Computed values

DFT (PBEsol) predicts that FeSi-type rhenium monosilicide has a unit cell volume (8 atoms) of 108.1 Å³ and a volume per atom of 13.52 Å³.
r2SCAN+rVV10 predicts that gold aluminum titanium sulfide (AuAl₂TiS₅) (Pmmm) has a unit cell volume (9 atoms) of 187.9 Å³.
HSE06 hybrid DFT gives NaCl-type neptunium monophosphide a unit cell volume (8 atoms) of 180.6 Å³ and a volume per atom of 22.58 Å³.
DFT-LDA gives silver antimony selenide (AgSbSe₂) (R3̄m) a unit cell volume (hexagonal axes) of 269.0 Å³, a number of formula units Z of 3 and a volume per atom of 22.42 Å³.
DFT (PBEsol) predicts that Pb2ZnNSb (P21/m) has a unit cell volume (Z = 2) of 240.1 Å³.
r2SCAN meta-GGA gives Y3InN (Pm-3m) a unit cell volume (5 atoms) of 111.3 Å³.
DFT-LDA gives chalcopyrite copper gallium telluride (I4̄2d) a unit cell volume (Z = 4) of 417.0 Å³.
DFT (PBE) gives cesium bismuth bromide perovskite a unit cell volume of 590.5 Å³ and a number of formula units Z of 1.
PBE+D3 predicts that cerium tritelluride (CeTe₃) (Cmcm) has a unit cell volume (16 atoms) of 477.9 Å³.
DFT-LDA gives 18H-SiC (P3m1) a unit cell volume of 362.7 Å³, a number of formula units Z of 18 and a volume per atom of 10.07 Å³.
r2SCAN meta-GGA gives LuCl2 (P42/mnm) a unit cell volume (6 atoms) of 152.9 Å³.
HSE06 hybrid DFT predicts that scandium bismuth telluride (Sc₄Bi₃Te) (Cmmm) has a unit cell volume (Z = 2) of 423.1 Å³ and a volume per atom of 26.44 Å³.
DFT-LDA predicts that the Mn-Ga compound MnGa₄ (Im3̄m) has a unit cell volume of 162.4 Å³, a number of formula units Z of 2 and a volume per atom of 16.24 Å³.
r2SCAN meta-GGA predicts that praseodymium cobalt silicide (PrCoSi) (P4/nmm) (remark: doubtful) has a unit cell volume (Z = 2) of 116.4 Å³.
r2SCAN+rVV10 gives Nd3AsTe3 (R3c) a unit cell volume (hexagonal axes, Z = 6) of 1234 Å³.
r2SCAN meta-GGA gives MgZn4S2O3 (Cm) a unit cell volume of 291.4 Å³ and a number of formula units Z of 2.